Calculated properties

We ran r2SCAN on tetragonal Hf₃Ge in #82 and found that its unit cell volume is 650.6 Å³ and its number of formula units Z is 8.
When orthorhombic Sr₄Ni₃P in #25 is calculated with r²SCAN+rVV10, the unit cell volume (8 atoms) is 202.3 Å³.
When monoclinic cobalt monogermanide is calculated with optPBE-vdW, the unit cell volume (Z = 8) is 216.7 Å³.
We ran r2SCAN on cubic NaLiMgSi in #216 and found that its unit cell volume (16 atoms) is 289.9 Å³.
We ran PBE on CaCu5-type lanthanum pentanickel and found that its unit cell volume (6 atoms) is 86.34 Å³.
We ran rigid-ion Morse (force field) on tetragonal SrZnSn₂O₆ in #123 and found that its unit cell volume is 131.7 Å³ and its number of atoms in the cell is 10.
When cubic Mg₂AuGa in #225 is calculated with r2SCAN, the unit cell volume is 286.2 Å³ and the number of formula units Z is 4.
We ran SevenNet-0 (machine-learned potential) on CsHO in Cmc21 and found that its unit cell volume is 230.5 Å³ and its number of atoms in the cell is 12.
When TiAg in Pmma is calculated with MACE-MPA-0 (machine-learned potential), the unit cell volume (4 atoms) is 69.19 Å³ and the volume per atom is 17.30 Å³.
We ran r²SCAN+rVV10 on rhombohedral Pb₄CdSe₃Te₂ in #166 and found that its unit cell volume (hexagonal axes) is 885.4 Å³ and its number of formula units Z is 3.
When LiAg3H4F8 in R-3m is calculated with PBEsol, the unit cell volume (hexagonal axes, 48 atoms) is 593.4 Å³.
When cubic Sc₃TiO₆ in #206 is calculated with r²SCAN+rVV10, the unit cell volume is 924.8 Å³, the number of formula units Z is 8 and the volume per atom is 11.56 Å³.
When tetragonal MgPd₅Al₄ in #123 is calculated with r2SCAN, the unit cell volume is 145.5 Å³ and the number of atoms in the cell is 10.
When monoclinic Pd₃CuAg₂O₆ in #10 is calculated with HISS, the unit cell volume is 153.3 Å³ and the number of formula units Z is 1.
We ran r2SCAN on tetragonal WIr₄Tl in #139 and found that its unit cell volume (24 atoms) is 420.5 Å³.
We ran HSE06 on monoclinic CaCdC₄N₄S₄ in #5 and found that its unit cell volume is 597.6 Å³ and its number of formula units Z is 2.
We ran r2SCAN on rhombohedral Ti₃Co₄Ga in #166 and found that its unit cell volume (hexagonal axes) is 307.0 Å³ and its number of atoms in the cell is 24.
When trigonal CdZnSSe in #156 is calculated with PBE+D3(BJ), the unit cell volume is 97.02 Å³ and the number of formula units Z is 1.
When NaCl-type cadmium telluride is calculated with PET-OMAD-S (machine-learned potential), the unit cell volume is 215.3 Å³ and the number of atoms in the cell is 8.
We ran LDA on tetragonal YNiP₂ in #119 and found that its unit cell volume (Z = 2) is 126.7 Å³.
We ran PET-OMAD-S (machine-learned potential) on monoclinic InGaAl₄N₂P₄ in #8 and found that its unit cell volume is 418.4 Å³ and its number of atoms in the cell is 24.
When Mg3Sb4S9 in C2/m is calculated with r²SCAN+rVV10, the unit cell volume (Z = 2) is 700.8 Å³.
We ran LDA on monoclinic Ga₄PN₂Sb in #6 (remark: doubtful: it relaxed to a cell whose proportions differ from the given one's by over 8%) and found that its unit cell volume is 127.4 Å³ and its number of atoms in the cell is 8.
We ran MACE-MPA-0 (machine-learned potential) on cubic Hf₄Ir₃RhPt₄Zn₄ in #215 and found that its unit cell volume is 254.6 Å³ and its number of atoms in the cell is 16.
We ran r²SCAN+rVV10 on monoclinic PdRhTe₂Br₂ in #12 and found that its unit cell volume is 603.6 Å³ and its number of atoms in the cell is 24.
We ran GFN1-xTB (tight binding) on orthorhombic NbW₂MoS₈ in #25 and found that its unit cell volume (Z = 1) is 204.0 Å³.
We ran GFN1-xTB (tight binding) on NbS2 in Pa-3 (remark: doubtful: this method may have relaxed the cell to another structure than the given one) and found that its unit cell volume is 204.8 Å³, its number of atoms in the cell is 12 and its volume per atom is 17.07 Å³.
When monoclinic AlInSe₅ in #9 is calculated with r²SCAN+D3(BJ), the unit cell volume (Z = 4) is 742.7 Å³ and the volume per atom is 26.52 Å³.
We ran HSE06+D3 on monoclinic Ga₄TeSe₂S in #10 and found that its unit cell volume is 409.7 Å³, its number of formula units Z is 2 and its volume per atom is 25.61 Å³.
When hexagonal NaSe (sodium diselenide) in #194 is calculated with LDA, the unit cell volume (8 atoms) is 186.5 Å³ and the volume per atom is 23.31 Å³.
When orthorhombic Ca₂BiTaO₆ in #25 is calculated with r2SCAN, the unit cell volume (10 atoms) is 164.1 Å³.
When rhombohedral ZnNiO₂ in #166 is calculated with LDA, the unit cell volume (hexagonal axes, Z = 3) is 107.7 Å³ and the volume per atom is 8.976 Å³.